{"compound": "rutile tin(IV) oxide", "space_group": "P42/mnm", "system": "Sb–Ta complex (Sb_Sn–Ta_Sn)", "method": "HSE06", "net spin magnetic moment ms at defect charge +2 [Bohr magnetons]": 0}
{"compound": "ordered Hf0.5Zr0.5O2", "space_group": "Pc", "system": "Al–Mg complex (Al_Hf–Mg_Hf), ordered alloy", "method": "HSE06", "remark": "the host may rearrange around Al_Hf–Mg_Hf(0)", "net spin magnetic moment ms at defect charge 0 [Bohr magnetons]": 1}